Computed values

crystal & method & result \\
\hline
Pt$_{2}$Si (101) on a Ge (111) substrate & r2SCAN+rVV10 & shortest distance across 2.42 Å \\
Nb (110) on a NaLuS$_{2}$ (10-14) substrate & r2SCAN+rVV10 & shortest distance across 2.57 Å; interface dipole 1.78 eV \\
P63/mmc Hf(10-11) on P21/c Ba2TiO4(010), fit 3 & r2SCAN+rVV10 & shortest distance across 2.05 Å; interface dipole 2.61 eV \\
Cu (111) on a Mg$_{3}$NF$_{3}$ (100) substrate & r2SCAN+rVV10 & shortest distance across 2.06 Å; interface dipole 1.97 eV \\
Co$_{2}$FeGa (100) on a monoclinic Al$_{2}$O$_{3}$ (100) substrate & r2SCAN+rVV10 & shortest distance across 2.10 Å; interface dipole 1.12 eV \\
Bi (01-12) on a LiRhO$_{2}$ (10-14) substrate & r2SCAN+rVV10 & shortest distance across 2.55 Å; interface dipole -0.09 eV \\
Fm-3m TiN(100) on Fm-3m MnO(100) & r2SCAN+rVV10 & shortest distance across 2.12 Å; interface dipole 0.28 eV \\
TaN (11-20) (P-62m) on a Ba$_{2}$ZrO$_{4}$ (001) substrate & r2SCAN+rVV10 & shortest distance across 3.01 Å \\
P63/mmc Sm(0001) on I-42d SiO2(100) & r2SCAN+rVV10 & shortest distance across 2.30 Å \\
Ta$_{2}$AlC (0001) on an AlN (10-10) substrate, fit 4 & r2SCAN+rVV10 & shortest distance across 2.17 Å; interface dipole 1.56 eV \\
P-3m1 La2O3(0001) on Fd-3m Si(111), fit 2 & r2SCAN+rVV10 & shortest distance across 1.70 Å \\
P63/mcm Mn5Ge3(10-10) on F-43m BeSe(110) & r2SCAN+rVV10 & shortest distance across 2.26 Å; interface dipole 0.23 eV \\